r2SCAN+rVV10 run on rhombohedral Ba₃Sn₆As₄S₁₅ (R3m) finished: total magnetic moment = 0.00 μB per formula unit
HSE06 hybrid DFT run on tetragonal Sr₂Fe₂OS₂H₂ (I4/mmm) (remark: another spin order may be lower) finished: total magnetic moment per formula unit = 8.00 μB
r2SCAN meta-GGA run on MnPt8 (I4/mmm) finished: net moment = 5.56 μB/formula unit
DFT (PBE) run on tetragonal SrRu₂Si₂ (I4/mmm) finished: net magnetisation = 0.00 μB per formula unit
r2SCAN+rVV10 run on monoclinic KSeO₂F (potassium fluoroselenite) (P2₁/m) finished: total magnetic moment per formula unit = 0.00 Bohr magnetons
DFT (PBEsol) run on RbMn2AsPo (I4mm) finished: net moment = 0.00 μB/formula unit
HSE06 hybrid DFT run on tetragonal Mg₂HgZnSe₄ (I-42m) finished: total magnetic moment = 0.00 μB per formula unit
r2SCAN meta-GGA run on PtPb4 (P4/nbm) finished: magnetic moment = 0.00 μB/formula unit
r2SCAN meta-GGA run on rhombohedral Ba₃Y₄O₉ (R3) finished: magnetic moment per formula unit = 0.00 μB
r2SCAN meta-GGA run on rhombohedral Ca₂Rh₃Sb (R-3m) finished: total magnetic moment per formula unit = 0.00 Bohr magnetons
r2SCAN meta-GGA run on hexagonal Ti₆Sn₂Si (P-62m) finished: total magnetic moment = 0.00 μB per formula unit
r2SCAN meta-GGA run on trigonal Mn₂CdP₂ (P-3m1) finished: net magnetisation = 0.00 μB per formula unit